Crystal	Space group	Case	experiment	Functional	Remark	Result
CrPd5Au6	Immm	-	-	r²SCAN	-	chromium 3d occupation number per atom 4.9; occupied Cr 3d band centre relative to E_F -1.44 eV; palladium 4d occupation number per atom 9.4; occupied Pd 4d band centre relative to E_F -2.13 eV; gold 5d occupation number per atom 9.7; occupied Au 5d band centre relative to E_F -4.23 eV
Sr3Mg2Sb4	C2/m	-	-	r2SCAN+rVV10	-	Fermi-level density of states g(E_F) in the presence of SOC 0.11 per eV per atom
C16H17BrN2O4	P-1	-	-	r2SCAN+rVV10	-	energy spacing of the two uppermost valence bands 0.06 eV
CoGaSn	I4/mmm	-	-	r²SCAN	-	Fermi-level density of states g(E_F) in the presence of SOC 0.34 per eV per atom
Tl2GeSe2S	C2/m	-	-	r2SCAN+rVV10	-	selenium 4p occupation number per atom 4.5; VBM-referenced center of mass of the occupied Se 4p partial DOS -2.02 eV; sulfur 3p occupation number per atom 4.5; VBM-referenced center of mass of the occupied S 3p partial DOS -2.98 eV
Ta3Zn	P4/mmm	-	-	r²SCAN	-	Drude plasma energy ħΩ_p 4.89 eV; Fermi-surface rms average of v_F 4.42 ×10⁵ m/s; electrical resistivity times electron MFP 9.73 ×10⁻¹⁶ Ω m²; minimum unscreened plasma frequency 4.46 eV; plasma frequency along the direction where it is highest 5.09 eV; ρλ along the most favorable axis 8.84 ×10⁻¹⁶ Ω m²
AuGaS2	I-42d	-	-	HSE	-	calculated minimum vertical band gap 1.088 eV; median optical transition energy 6.262 eV
CuZnGe2O6	C2/c	-	-	r2SCAN+U	-	Cu-site V_zz 23.2 ×10²¹ V/m²; Cu-site field-gradient asymmetry parameter 0.10; Cu NQCC (absolute value) 124 MHz; highest NQR transition frequency for Cu 61.9 MHz; Zn-site V_zz -10.5 ×10²¹ V/m²; Zn-site field-gradient asymmetry parameter 0.17
plutonium pentafluoride (PuF5)	I4/m	-	-	HSE	-	calculated bandgap 3.68 eV
LaCuAgIn	F-43m	-	-	r²SCAN	-	C11 112 GPa; C12 57.0 GPa; C44 13.7 GPa
Fr2AlTe3O12	R-3m	-	-	HSE	-	calculated minimum direct band gap 0.51 eV
AlGaNb2O8	Cm	uniaxial strain ε = +0.5% along [001]	-	r²SCAN	doubtful	m_e* 1.45 mₑ
Ba2CoMoO6	Fm-3m	at a temperature of 600 K	-	r2SCAN+U	-	lattice thermal conductivity 2.9 W m⁻¹ K⁻¹; isotopically pure lattice thermal conductivity 2.9 W m⁻¹ K⁻¹; phonon thermal conductivity for a grain size of 100 nm 2.4 W m⁻¹ K⁻¹; phononic thermal diffusivity 1.0 mm²/s; constant-volume volumetric heat capacity ρc_v 2.94 MJ/(m³ K); mode-heat-capacity-weighted average anharmonic linewidth as a percentage of frequency 4.2
beta-MoSi2	P6222	-	MoSi2 (I4/mmm): Young's modulus = 407 GPa (ceramic, sintered); MoSi2 (tetragonal, I4/mmm): shear modulus = 164.8 GPa (sample density 5.991 g/cm3, about 96% dense)	r²SCAN	-	shear modulus 165 GPa; Young's modulus of elasticity 397 GPa
PdSb	P21/m	-	-	r²SCAN	-	imaginary part of the interband dielectric function at 3 eV 11; imaginary part of the interband dielectric function at 5 eV 7.1
molybdenum diarsenide (MoAs2)	C2/m	initial structure: C2	-	MS0	doubtful: it includes the strain energy of another functional's geometry	E − E(C2/m) 0.01 meV/atom
Sn3AsS6	P21/m	-	-	r2SCAN+rVV10	-	Drude plasma energy ħΩ_p 1.34 eV; Fermi-surface rms average of v_F 2.73 ×10⁵ m/s; electrical resistivity times electron MFP 82.4 ×10⁻¹⁶ Ω m²; minimum unscreened plasma frequency 0.31 eV; plasma frequency along the direction where it is highest 2.26 eV; ρλ along the most favorable axis 29.6 ×10⁻¹⁶ Ω m²
orthorhombic barium digermanide	-	-	-	derived from AMSET without the carriers' screening of phonons (r2SCAN's bands fitted to HSE06's, with spin-orbit coupling), and from the phonons' Boltzmann equation (r2SCAN+rVV10)	-	figure of merit zT at 600 K and optimal electron doping, with κ_l scaled from its 300 K value 0.791
MoGe	P213	-	-	r²SCAN	-	Ge NQCC (absolute value) 38.1 MHz; highest NQR transition frequency for Ge 6.35 MHz
Sc2(SeO3)2(SeO4)	P21/c	at 300 K	-	r²SCAN	-	κ_L along b in a single 100 nm grain 1.0 W m⁻¹ K⁻¹; intragranular κ_lat along the c axis (grain size 100 nm) 0.73 W m⁻¹ K⁻¹
LiInRh4O8	F-43m	holes	-	r2SCAN+SOC	The undoped crystal's own electrons and holes change the coefficient by 10 μV/K or more up to 10¹⁸ per cm³ at 600 K and up to 10²⁰ at 900 K, and the second set's often at heavier doping and lower temperature too. Those values, of which some even have their sign reversed, hang on the gap, and on giving electrons and holes the same relaxation time. r2SCAN usually makes a gap too narrow. HSE06 gives these bands a gap of 2.36 eV	S at carrier concentration 1e+18 cm⁻³ and T = 900 K -464 μV K⁻¹; S at carrier concentration 1e+19 cm⁻³ and T = 900 K 126 μV K⁻¹; S at carrier concentration 1e+20 cm⁻³ and T = 900 K 487 μV K⁻¹; S at carrier concentration 1e+21 cm⁻³ and T = 900 K 300 μV K⁻¹
CdRh2S4	Fd-3m	-	-	r²SCAN	-	lattice contribution to the thermal conductivity along a at 300 K (Boltzmann transport, r2SCAN functional) 17.61 W m⁻¹ K⁻¹; κ_lat,b (300 K, BTE, r2SCAN) 17.61 W m⁻¹ K⁻¹; κ_L,c(300 K) from DFT (r2SCAN) + phonon BTE 17.61 W m⁻¹ K⁻¹; mean free path above which phonons carry half of the heat at 300 K (Boltzmann transport, r²SCAN) 133.2 nm; average lattice thermal conductivity κ_L at 300 K without isotope scattering (Boltzmann transport equation, r2SCAN) 18.05 W m⁻¹ K⁻¹; four-phonon scattering fraction for heat-carrying modes at 300 K from the Boltzmann transport equation with r2SCAN 6.0 %
sodium iodide (100) (Fm-3m) with a ruthenium(0001) (P63/mmc) overlayer	-	-	-	r2SCAN+rVV10	this method failed a lab check: work of separation	interfacial work of separation 0.653 J/m^2
Bi4In9Ga3S24	Pm	-	-	r2SCAN+rVV10	-	m_e* along b 0.28 mₑ; m_e* (⊥ bc) 0.67 mₑ; effective electron mass in the c direction 0.82 mₑ